DFT results

Within r2SCAN, Ti4Nb4C4N4H (Imm2) (spin-unpolarized) is found to have a formation energy of -1.02 eV/atom.